{"compound": "1T-platinum diselenide", "method": "r²SCAN+rVV10", "r2SCAN BTE mean free path Λ50 at 50% thermal conductivity accumulation at room temperature [nm]": 86.9, "fractional four-phonon contribution to the inverse lifetime of heat-carrying phonons at room temperature from Boltzmann transport theory at the r2SCAN level [%]": 4.2}